Calculated properties

| formula | space group | theory | result |
|---|---|---|---|
| La3AlO6 | Cmc21 | Boltzmann equation in r2SCAN | relative coherence contribution to the lattice thermal conductivity at 300 K (BTE, r2SCAN) 12.50 %; ratio of largest to smallest principal lattice thermal conductivity at 300 K from the phonon Boltzmann equation at the r²SCAN level 1.79; κ$_{lat}$ along the lowest-conductivity axis (T = 300 K, BTE, r²SCAN) 2.28 W/(m·K); mean phonon Γ/ω at 300 K (r2SCAN BTE) 2.52 %; direction-averaged lattice contribution to the thermal conductivity at 300 K from Boltzmann transport theory at the r2SCAN level 3.09 W/(m·K) |
| hexagonal InAlO$_{3}$ | P6$_{3}$/mmc | Boltzmann equation in r2SCAN | relative coherence contribution to the lattice thermal conductivity at 300 K (BTE, r2SCAN) 0.96 %; ratio of largest to smallest principal lattice thermal conductivity at 300 K from the phonon Boltzmann equation at the r²SCAN level 1.15; κ$_{lat}$ along the lowest-conductivity axis (T = 300 K, BTE, r²SCAN) 26.21 W/(m·K); mean phonon Γ/ω at 300 K (r2SCAN BTE) 1.04 %; average lattice thermal conductivity at 300 K (r2SCAN) 28.8 W/(m·K) |
| tetragonal Ca$_{2}$TiO$_{4}$ | P4$_{1}$22 | Boltzmann equation in r2SCAN | relative coherence contribution to the lattice thermal conductivity at 300 K (BTE, r2SCAN) 14.50 %; lattice thermal conductivity anisotropy κ$_{max}$/κ$_{min}$ at 300 K (r2SCAN) 1.03; r2SCAN phonon thermal conductivity κ$_{ph}$ in the direction of poorest heat conduction at 300 K 5.41 W/(m·K); r2SCAN average phonon linewidth-to-frequency ratio at 300 K 2.8 %; direction-averaged lattice contribution to the thermal conductivity at 300 K from Boltzmann transport theory at the r2SCAN level 5.47 W/(m·K) |
| ZrCuSiAs-type LaZnAsO | - | Boltzmann equation in r2SCAN | relative coherence contribution to the lattice thermal conductivity at 300 K (BTE, r2SCAN) 2.51 %; ratio of largest to smallest principal lattice thermal conductivity at 300 K from the phonon Boltzmann equation at the r²SCAN level 2.45; κ$_{lat}$ along the lowest-conductivity axis (T = 300 K, BTE, r²SCAN) 3.12 W/(m·K); r2SCAN average phonon linewidth-to-frequency ratio at 300 K 2.0 %; direction-averaged lattice contribution to the thermal conductivity at 300 K from Boltzmann transport theory at the r2SCAN level 6.12 W/(m·K) |
| orthorhombic RuAs$_{4}$ | C222$_{1}$ | Boltzmann equation in r2SCAN | relative coherence contribution to the lattice thermal conductivity at 300 K (BTE, r2SCAN) 0.73 %; ratio of largest to smallest principal lattice thermal conductivity at 300 K from the phonon Boltzmann equation at the r²SCAN level 1.31; κ$_{lat}$ along the lowest-conductivity axis (T = 300 K, BTE, r²SCAN) 10.47 W/(m·K); mean phonon Γ/ω at 300 K (r2SCAN BTE) 0.37 %; average lattice thermal conductivity at 300 K (r2SCAN) 11.6 W/(m·K) |
| Ba2InTaO6 | Fm-3m | Boltzmann equation in r2SCAN | relative coherence contribution to the lattice thermal conductivity at 300 K (BTE, r2SCAN) 5.70 %; ratio of largest to smallest principal lattice thermal conductivity at 300 K from the phonon Boltzmann equation at the r²SCAN level 1.00; r2SCAN phonon thermal conductivity κ$_{ph}$ in the direction of poorest heat conduction at 300 K 6.64 W/(m·K); mean phonon Γ/ω at 300 K (r2SCAN BTE) 2.08 %; direction-averaged lattice contribution to the thermal conductivity at 300 K from Boltzmann transport theory at the r2SCAN level 6.64 W/(m·K) |
| tetragonal Ga$_{2}$SiSe | I$\bar{4}$2d | Boltzmann equation in r2SCAN | relative coherence contribution to the lattice thermal conductivity at 300 K (BTE, r2SCAN) 1.18 %; ratio of largest to smallest principal lattice thermal conductivity at 300 K from the phonon Boltzmann equation at the r²SCAN level 1.10; κ$_{lat}$ along the lowest-conductivity axis (T = 300 K, BTE, r²SCAN) 10.74 W/(m·K); mean phonon Γ/ω at 300 K (r2SCAN BTE) 0.83 %; direction-averaged lattice contribution to the thermal conductivity at 300 K from Boltzmann transport theory at the r2SCAN level 11.47 W/(m·K) |
| trigonal AlSiO$_{3}$ | P$\bar{3}$1m | Boltzmann equation in r2SCAN+rVV10 | relative coherence contribution to the lattice thermal conductivity at 300 K (BTE, r2SCAN) 1.01 %; ratio of largest to smallest principal lattice thermal conductivity at 300 K from the phonon Boltzmann equation at the r²SCAN level 1.53; κ$_{lat}$ along the lowest-conductivity axis (T = 300 K, BTE, r²SCAN) 47.33 W/(m·K); mean phonon Γ/ω at 300 K (r2SCAN BTE) 0.52 %; direction-averaged lattice thermal conductivity κ$_{L}$ at 300 K from dispersion-corrected r2SCAN 64.0 W/(m·K) |
| triclinic Rb$_{2}$Li$_{2}$SiO$_{4}$ | P$\bar{1}$ | Boltzmann equation in r2SCAN | relative coherence contribution to the lattice thermal conductivity at 300 K (BTE, r2SCAN) 23.00 %; ratio of largest to smallest principal lattice thermal conductivity at 300 K from the phonon Boltzmann equation at the r²SCAN level 1.50; r2SCAN phonon thermal conductivity κ$_{ph}$ in the direction of poorest heat conduction at 300 K 1.02 W/(m·K); mean phonon Γ/ω at 300 K (r2SCAN BTE) 3.90 %; direction-averaged lattice contribution to the thermal conductivity at 300 K from Boltzmann transport theory at the r2SCAN level 1.32 W/(m·K) |
| InGaO2 | R-3m | Boltzmann equation in r2SCAN | relative coherence contribution to the lattice thermal conductivity at 300 K (BTE, r2SCAN) 0.84 %; mean phonon Γ/ω at 300 K (r2SCAN BTE) 1.75 % |
| orthorhombic MgSiAsP | I2$_{1}$2$_{1}$2$_{1}$ | Boltzmann equation in r2SCAN | relative coherence contribution to the lattice thermal conductivity at 300 K (BTE, r2SCAN) 0.62 %; ratio of largest to smallest principal lattice thermal conductivity at 300 K from the phonon Boltzmann equation at the r²SCAN level 1.16; κ$_{lat}$ along the lowest-conductivity axis (T = 300 K, BTE, r²SCAN) 16.45 W/(m·K); mean phonon Γ/ω at 300 K (r2SCAN BTE) 0.59 %; direction-averaged lattice contribution to the thermal conductivity at 300 K from Boltzmann transport theory at the r2SCAN level 17.66 W/(m·K) |
| rhombohedral Zn$_{2}$Sc$_{2}$O$_{5}$ | R3m | Boltzmann equation in r2SCAN | relative coherence contribution to the lattice thermal conductivity at 300 K (BTE, r2SCAN) 3.43 %; ratio of largest to smallest principal lattice thermal conductivity at 300 K from the phonon Boltzmann equation at the r²SCAN level 1.45; r2SCAN phonon thermal conductivity κ$_{ph}$ in the direction of poorest heat conduction at 300 K 8.10 W/(m·K); mean phonon Γ/ω at 300 K (r2SCAN BTE) 2.60 %; direction-averaged lattice contribution to the thermal conductivity at 300 K from Boltzmann transport theory at the r2SCAN level 10.57 W/(m·K) |
| chalcopyrite MgSiAs$_{2}$ | - | Boltzmann equation in r2SCAN+rVV10 | relative coherence contribution to the lattice thermal conductivity at 300 K (BTE, r2SCAN) 1.00 %; ratio of largest to smallest principal lattice thermal conductivity at 300 K from the phonon Boltzmann equation at the r²SCAN level 1.01; κ$_{lat}$ along the lowest-conductivity axis (T = 300 K, BTE, r²SCAN) 19.71 W/(m·K); mean phonon Γ/ω at 300 K (r2SCAN BTE) 0.50 %; direction-averaged lattice contribution to the thermal conductivity at 300 K from Boltzmann transport theory at the r2SCAN level 19.77 W/(m·K); average κ$_{lat}$ (r2SCAN+vdW, 300 K, grain size 20 nm) 3.804 W/(m·K) |
| orthorhombic ordered Ba$_{0.25}$Sr$_{0.75}$O | Cmmm | Boltzmann equation in r2SCAN | relative coherence contribution to the lattice thermal conductivity at 300 K (BTE, r2SCAN) 7.00 %; ratio of largest to smallest principal lattice thermal conductivity at 300 K from the phonon Boltzmann equation at the r²SCAN level 1.26; κ$_{lat}$ along the lowest-conductivity axis (T = 300 K, BTE, r²SCAN) 3.82 W/(m·K); mean phonon Γ/ω at 300 K (r2SCAN BTE) 4.30 %; average lattice thermal conductivity at 300 K (r2SCAN) 4.29 W/(m·K) |
| tetragonal MgAl$_{2}$GeN$_{4}$ | I$\bar{4}$2m | Boltzmann equation in r2SCAN | relative coherence contribution to the lattice thermal conductivity at 300 K (BTE, r2SCAN) 0.18 %; ratio of largest to smallest principal lattice thermal conductivity at 300 K from the phonon Boltzmann equation at the r²SCAN level 1.04; r2SCAN phonon thermal conductivity κ$_{ph}$ in the direction of poorest heat conduction at 300 K 90.0 W/(m·K); mean phonon Γ/ω at 300 K (r2SCAN BTE) 0.25 %; direction-averaged lattice contribution to the thermal conductivity at 300 K from Boltzmann transport theory at the r2SCAN level 92.35 W/(m·K) |
| tetragonal Sr$_{2}$Sc$_{2}$Ge$_{2}$O | I4/mmm | Boltzmann equation in r2SCAN | relative coherence contribution to the lattice thermal conductivity at 300 K (BTE, r2SCAN) 2.05 %; mean phonon Γ/ω at 300 K (r2SCAN BTE) 1.18 % |
| tetragonal MgHgZn$_{2}$Se$_{4}$ | I$\bar{4}$2m | Boltzmann equation in r2SCAN | relative coherence contribution to the lattice thermal conductivity at 300 K (BTE, r2SCAN) 4.00 %; ratio of largest to smallest principal lattice thermal conductivity at 300 K from the phonon Boltzmann equation at the r²SCAN level 1.22; κ$_{lat}$ along the lowest-conductivity axis (T = 300 K, BTE, r²SCAN) 2.34 W/(m·K); mean phonon Γ/ω at 300 K (r2SCAN BTE) 2.20 %; average lattice thermal conductivity at 300 K (r2SCAN) 2.7 W/(m·K) |
| SrTiTeO6 | P312 | Boltzmann equation in r2SCAN | relative coherence contribution to the lattice thermal conductivity at 300 K (BTE, r2SCAN) 3.10 %; ratio of largest to smallest principal lattice thermal conductivity at 300 K from the phonon Boltzmann equation at the r²SCAN level 1.71; κ$_{lat}$ along the lowest-conductivity axis (T = 300 K, BTE, r²SCAN) 4.02 W/(m·K); r2SCAN average phonon linewidth-to-frequency ratio at 300 K 1.8 %; average lattice thermal conductivity at 300 K (r2SCAN) 5.93 W/(m·K) |
| triclinic TlCu$_{3}$In$_{6}$SiTe$_{13}$ | P1 | Boltzmann equation in r2SCAN+rVV10 | relative coherence contribution to the lattice thermal conductivity at 300 K (BTE, r2SCAN) 12.00 %; ratio of largest to smallest principal lattice thermal conductivity at 300 K from the phonon Boltzmann equation at the r²SCAN level 1.24; κ$_{lat}$ along the lowest-conductivity axis (T = 300 K, BTE, r²SCAN) 0.69 W/(m·K); mean phonon Γ/ω at 300 K (r2SCAN BTE) 2.00 %; direction-averaged lattice thermal conductivity κ$_{L}$ at 300 K from dispersion-corrected r2SCAN 0.77 W/(m·K) |
| rhombohedral K$_{3}$SbSe$_{4}$ | R3c | Boltzmann equation in r2SCAN+rVV10 | relative coherence contribution to the lattice thermal conductivity at 300 K (BTE, r2SCAN) 47.98 %; ratio of largest to smallest principal lattice thermal conductivity at 300 K from the phonon Boltzmann equation at the r²SCAN level 1.10; smallest principal value of the lattice thermal conductivity tensor at 300 K from r²SCAN with van der Waals interactions 0.317 W/(m·K); mean phonon Γ/ω at 300 K (r2SCAN BTE) 6.55 %; direction-averaged lattice contribution to the thermal conductivity at 300 K from Boltzmann transport theory at the r2SCAN level 0.34 W/(m·K) |
| La$_{2}$Hf$_{2}$O$_{7}$ pyrochlore | - | Boltzmann equation in r2SCAN | relative coherence contribution to the lattice thermal conductivity at 300 K (BTE, r2SCAN) 19.81 %; ratio of largest to smallest principal lattice thermal conductivity at 300 K from the phonon Boltzmann equation at the r²SCAN level 1.00; κ$_{lat}$ along the lowest-conductivity axis (T = 300 K, BTE, r²SCAN) 2.92 W/(m·K); r2SCAN average phonon linewidth-to-frequency ratio at 300 K 4.1 %; average lattice thermal conductivity at 300 K (r2SCAN) 2.92 W/(m·K) |
| Ho2CdS4 | Fd-3m | Boltzmann equation in r2SCAN+rVV10 | relative coherence contribution to the lattice thermal conductivity at 300 K (BTE, r2SCAN) 3.20 %; ratio of largest to smallest principal lattice thermal conductivity at 300 K from the phonon Boltzmann equation at the r²SCAN level 1.00; κ$_{lat}$ along the lowest-conductivity axis (T = 300 K, BTE, r²SCAN) 5.98 W/(m·K); mean phonon Γ/ω at 300 K (r2SCAN BTE) 1.70 %; direction-averaged lattice thermal conductivity κ$_{L}$ at 300 K from dispersion-corrected r2SCAN 5.98 W/(m·K) |
| monoclinic NdMoO$_{4}$ | C2/c | Boltzmann equation in r2SCAN | relative coherence contribution to the lattice thermal conductivity at 300 K (BTE, r2SCAN) 9.73 %; mean phonon Γ/ω at 300 K (r2SCAN BTE) 3.14 % |
| Cu2CdSnTeS3 | Cm | Boltzmann equation in r2SCAN | relative coherence contribution to the lattice thermal conductivity at 300 K (BTE, r2SCAN) 2.18 %; lattice thermal conductivity anisotropy κ$_{max}$/κ$_{min}$ at 300 K (r2SCAN) 1.2; r2SCAN phonon thermal conductivity κ$_{ph}$ in the direction of poorest heat conduction at 300 K 3.94 W/(m·K); r2SCAN average phonon linewidth-to-frequency ratio at 300 K 2.8 %; direction-averaged lattice contribution to the thermal conductivity at 300 K from Boltzmann transport theory at the r2SCAN level 4.46 W/(m·K) |